HgO2Pt [C2/m] was studied in r2SCAN+rVV10, where its cell volume V equals 116.7 Å³ and its number of atoms in the cell equals 8.
Ni2PtSi4 [R-3m] was studied in HSE06, where its cell volume V (hexagonal axes) equals 282.9 Å³, its number of formula units Z equals 3 and its volume per atom equals 13.47 Å³.